DFT results

Sc₇Ru₂Se₂ (space group Imm2, orthorhombic); r²SCAN; field gradient Vzz (Ru): -12.5 ×10²¹ V/m²; field gradient's asymmetry (Ru): 0.50; quadrupole coupling size (Ru): 139 MHz; highest NQR line (Ru): 39.9 MHz
RbMgBO₃ (space group P2₁3, cubic); r²SCAN; field gradient Vzz (O): 3.72 ×10²¹ V/m²; field gradient's asymmetry (O): 0.74; quadrupole coupling size (O): 2.30 MHz; highest NQR line (O): 0.636 MHz
CaAg2SnF8 (space group P2/m); r²SCAN; field gradient Vzz (Ag): 8.69 ×10²¹ V/m²; field gradient's asymmetry (Ag): 0.19; field gradient Vzz (Ca): -4.59 ×10²¹ V/m²; field gradient's asymmetry (Ca): 0.59; quadrupole coupling size (Ca): 4.53 MHz; highest NQR line (Ca): 0.935 MHz
Ni2RhPt8 (space group P-1); r²SCAN; field gradient Vzz (Ni): 1.70 ×10²¹ V/m²; field gradient's asymmetry (Ni): 0.85; quadrupole coupling size (Ni): 6.68 MHz; highest NQR line (Ni): 3.72 MHz; field gradient Vzz (Rh): 1.49 ×10²¹ V/m²
Ca₅Pd₂Pt (space group I4/mcm, tetragonal); r²SCAN; field gradient Vzz (Pd): -7.84 ×10²¹ V/m²; field gradient's asymmetry (Pd): 0.25; quadrupole coupling size (Pd): 125 MHz; highest NQR line (Pd): 37.1 MHz
Sr₃AcSb₂N (space group Immm, orthorhombic); r²SCAN+rVV10; field gradient Vzz (Ac): -71.6 ×10²¹ V/m²; field gradient's asymmetry (Ac): 0.04; field gradient Vzz (Sb): -5.68 ×10²¹ V/m²; field gradient's asymmetry (Sb): 0.22; quadrupole coupling size (Sb): 74.5 MHz; highest NQR line (Sb): 22.2 MHz
Sc6CuSn2 (space group P-62m); r²SCAN; field gradient Vzz (Cu): 5.03 ×10²¹ V/m²; field gradient's asymmetry (Cu): 0.00; quadrupole coupling size (Cu): 26.8 MHz; highest NQR line (Cu): 13.4 MHz; field gradient Vzz (Sn): 11.6 ×10²¹ V/m²; field gradient's asymmetry (Sn): 0.00
MnZrS₄ (space group P2/m, monoclinic); r²SCAN+rVV10; field gradient Vzz (Mn): 1.62 ×10²¹ V/m²; field gradient's asymmetry (Mn): 0.77; quadrupole coupling size (Mn): 12.9 MHz; highest NQR line (Mn): 3.55 MHz; field gradient Vzz (Zr): -2.38 ×10²¹ V/m²; field gradient's asymmetry (Zr): 0.29